First-principles data

Calculations on half-Heusler PtMgSb with DFT-LDA yield a bulk modulus of 109 GPa.
Calculations on CaTa2O6 (P-31m) with PET-OMAD-S (machine-learned potential) yield a bulk modulus of 109 GPa.
Calculations on CuWAl6 (P4/mmm) with DFT (PBEsol) yield a bulk modulus of 120 GPa.
With DFT (PBEsol), we obtain for Sr2NH (strontium nitride hydride) (#166) a bulk modulus of 44 GPa.
With DFT (PBEsol), we obtain for ordered AlSb0.75As0.25 (#160) a bulk modulus of 57 GPa.
With DFT (PBEsol), we obtain for ordered In0.5Al0.5P (#115) (uniaxial strain ε = -0.8% along [110]) a bulk modulus of 77 GPa.
Calculations on Ga2Au2Sb (#194) with r2SCAN meta-GGA yield a bulk modulus of 88 GPa.
With DFT (PBEsol), we obtain for TiHfCN (#156) a bulk modulus of 258 GPa.
With DFT (PBEsol), we obtain for chalcopyrite zinc tin diarsenide (#122) a bulk modulus of 61 GPa.
Calculations on AlB2-type gadolinium diboride with r2SCAN meta-GGA yield a bulk modulus of 150 GPa.
Calculations on ThO (thorium(II) oxide) (#225) with r2SCAN meta-GGA yield a bulk modulus of 173 GPa.
With DFT (PBEsol), we obtain for ZnCdSeTe (#160) a bulk modulus of 48 GPa.